Calculated properties

HSE06 hybrid DFT predicts that a H–N defect pair (H_i–N_O) in hexagonal lanthanum oxide (remark: N_O–H_i(+5) may not be converged) has a metastable transition level ε(5+/4+) measured from the VBM of 1.71 eV and a metastable transition level ε(5+/4+) measured down from the CBM of 3.59 eV.

r2SCAN meta-GGA predicts that ZnP3 (space group Pmmn) (at 300 K) has a median phonon MFP for thermal transport of 91 nm, a κ-weighted median phonon speed of 3.4 km s⁻¹ and a median lifetime of the phonons responsible for heat conduction of 26 ps.

rev-vdW-DF2 predicts that BaRh (space group P6_3/mmc) has a crystallographic density Dx of 5.86 g/cm³, a formation energy with respect to competing phases of 19 meV per atom and a density of states at the Fermi energy of 1.51 per eV per atom.

r2SCAN meta-GGA gives Al2V4O9 (space group P-3c1) a bulk modulus K of 232 GPa.

HSE06 hybrid DFT predicts that K2Cu(CO3)2 (space group Fdd2) has a theoretical energy band gap of 3.89 eV.

r2SCAN shifted to the HSE06 gap predicts that protoenstatite (magnesium metasilicate) has a direct absorption edge (α = 1 μm⁻¹) of 7.16 eV, a theoretical absorption threshold measured from the band-gap energy of 0.53 eV, a direct absorption edge (α = 10 μm⁻¹) of 8.20 eV, an optical absorption coefficient for vertical transitions at a wavelength of 589 nm of 0.00 per μm and a maximum theoretical PV efficiency for a 0.5-micrometer-thick absorber (direct absorption only) of 0.0 %.

r2SCAN meta-GGA gives KHoP4O12 (space group C2/c) (at 300 K) a lattice thermal conductivity κL of an individual 100 nm crystallite along the a axis of 1.4 W/mK, a lattice thermal conductivity κL of an individual 100 nm crystallite along the b axis of 1.1 W/mK and a single-grain lattice thermal conductivity κl (c axis, 100 nm grain) of 1.2 W/mK.

r2SCAN meta-GGA predicts that BaPt3In4 (space group P4/mmm) has a real part of the dielectric constant at a wavelength of 633 nm of -7.0 and an imaginary permittivity ε″ at 633 nm of 10.

r2SCAN meta-GGA predicts that HfNbMn3Zn (space group P6_3mc) has a modulus of rigidity of 84 GPa and a Young's modulus E of 200 GPa.

r2SCAN+rVV10 with HSE06 band edges gives BaGeF6(10-10) [R-3m] covered by W(100) [Im-3m] (remark: this method failed a lab check: a barrier's change between two metals on one substrate) an n-type SBH of 1.25 eV and a p-type SBH of 7.30 eV.

r2SCAN shifted to the HSE06 gap predicts that GaAl2P3 (space group Cc) has a static refractive index n(0) of 2.79, a high-frequency dielectric constant of 7.77, a refractive index at a wavelength of 589 nm of 2.99, a Δn (long-wavelength limit) of 0.002, a birefringence Δn at 589 nm of 0.004 and a direct absorption edge (α = 1 μm⁻¹) of 3.36 eV.

r2SCAN+rVV10 gives Li2Ba2CeSe5 (space group C2/m) an n-type DOS effective mass of 23 m₀, a NC (300 K) of 2.7e+21 per cm³, a CB1–CB2 separation of 0.00 eV, a hole effective mass of 1.8 m₀, a mh* (DOS) of 2.6 m₀ and a NV (300 K) of 1e+20 per cm³.

r2SCAN meta-GGA gives LaNi4Al (space group Cmmm) an Al 3p orbital occupancy per atom of 2.4 and a centre of gravity of the occupied Al 3p states with respect to the Fermi energy of -3.35 eV.

DFT (PBEsol) gives KAg2PTe4 (space group I-42m) (remark: doubtful: the gap is so narrow that the bands may be crossed or inverted) a theoretical energy band gap of 0.02 eV.

r2SCAN meta-GGA predicts that Na2CoSe2 (space group Ibam) has an electric field gradient (EFG) Vzz at sodium nuclei of -0.56 ×10²¹ V/m², an electric field gradient asymmetry η at the sodium nucleus of 0.42, an unsigned quadrupole coupling constant (QCC) of Na of 1.40 MHz, a max. NQR freq. (Na) of 0.721 MHz, an electric field gradient (EFG) Vzz at cobalt nuclei of 0.49 ×10²¹ V/m² and an electric field gradient asymmetry η at the cobalt nucleus of 0.29.

r2SCAN+U gives In2Cr3O8 (space group C2/m) an In 5s partial density of states at the Fermi level per eV per In atom of 0.027, an In 5p partial density of states at the Fermi level per eV per In atom of 0.034, a Cr 3d partial density of states at the Fermi level per eV per Cr atom of 0.71 and an O 2p partial density of states at the Fermi level per eV per O atom of 0.22.